CSi3 (space group R3m); DFT (PBE); cell volume V (hexagonal axes) 356.1 Å³; number of atoms in the cell 24
Al$_8$Pb (space group #139); DFT (PBEsol); cell volume V (Z = 2) 325.6 Å³
Cu2CoPbSe4 (space group I-42m); r2SCAN meta-GGA; conventional cell volume 373.3 Å³; number of formula units Z 2
Pb$_6$CdSe$_7$ (space group #139); r2SCAN meta-GGA; cell volume V 804.3 Å³; number of formula units Z 2; volume per atom 28.73 Å³
LiAl(CO$_3$)$_2$ (space group #163); HSE06 hybrid DFT; cell volume V 179.2 Å³; number of atoms in the cell 20
In$_3$AsP$_2$ (space group #9); r2SCAN+rVV10; unit cell volume 631.9 Å³; number of formula units Z 4
Co4Ga3Al (space group P4/mmm); DFT (PBEsol); unit cell volume 91.18 Å³; number of atoms in the cell 8; volume per atom 11.40 Å³
AgSn (space group #11); DFT (PBEsol); cell volume V (Z = 2) 84.98 Å³
Cs$_3$K$_3$TeS$_2$Se$_3$ (space group #146); PET-MAD-S 1.6 (machine-learned potential); unit-cell volume (hexagonal axes) 1444 Å³; number of atoms in the cell 36; volume per atom 40.12 Å³
CsBaIrH$_6$ (space group #216); r2SCAN+SOC; volume of the conventional unit cell 587.2 Å³; number of atoms in the cell 36; volume per atom 16.31 Å³
ordered Sc$_3$ZnAl$_{1.5}$In$_{0.5}$ (space group #107); r2SCAN meta-GGA; unit-cell volume 468.0 Å³; number of atoms in the cell 24; volume per atom 19.50 Å³
C (space group #227); rVV10; volume of the conventional unit cell 45.92 Å³; number of atoms in the cell 8
Hf$_3$S$_3$SeTe$_2$ (space group #157); HSE06+D3(BJ); unit cell volume 217.5 Å³; number of atoms in the cell 9
ScNb2O6 (space group P21/c); r2SCAN meta-GGA; unit-cell volume (Z = 2) 213.7 Å³
MgLiCuSiSTe3 (space group P1); HSE06 hybrid DFT; cell volume (8 atoms) 209.6 Å³
BSiAsN$_4$ (space group #146); HSE06 hybrid DFT; volume of the unit cell (hexagonal axes, Z = 3) 269.2 Å³; volume per atom 12.82 Å³